Calculated properties

Task: estimate the PET-OMat-S (machine-learned potential) result for Na3Sr3La3O2F16 (P1) (middle pair).
Answer: interaction energy of the pair (negative for attraction) 0.192 eV

Q: What does PBEsol give for Li3Ta3O8N (P1) (far pair) (remark: doubtful: the reference from which the result counts may be unsound)?
A: The interaction energy of the pair (negative for attraction) is -0.285 eV.

Task: estimate the PET-OMat-S (machine-learned potential) result for Sn<sub>6</sub>Ge<sub>14</sub>As (Cm, monoclinic) (near configuration).
Answer: interaction energy of the pair (negative for attraction) 0.278 eV

Q: What does HSE06 give for Au<sub>16</sub>Al<sub>7</sub>Ge (Fmmm, orthorhombic) (near configuration) (remark: doubtful: it includes the strain energy of another functional's geometry)?
A: The interaction energy of the pair (negative for attraction) is -0.152 eV.

Q: What does r2SCAN give for Hg<sub>2</sub>B<sub>23</sub>P<sub>10</sub>As<sub>10</sub>Sb<sub>5</sub> (P1, triclinic) (middle dopant pair) (remark: doubtful: the reference from which the result counts may be unsound)?
A: The interaction energy of the pair (negative for attraction) is -0.809 eV.